| formula | space group | functional | Frohlich binding (hole) [meV] | Frohlich binding (electron) [meV] |
|---|---|---|---|---|
| rocksalt barium oxide | #225 | r2SCAN | 236 | 145 |
| CdGaON | #29 | r2SCAN | 97 | 31 |
| HgP2 | #160 | r2SCAN | 1 | 0.3 |